First-principles data

With HSE06, we obtain for Tl2Se5 in C2/m a calculated band-gap energy of 0.8 eV.
Calculations on AgCoPtO4 in Imma, #74 with HSE06 yield a calculated band-gap energy of 2.4 eV.